Task: estimate the DFT-PBE result for SrI2 (Fm-3m).
Answer: conventional cell volume (Z = 4) 521.0 Å³ and volume per atom 43.42 Å³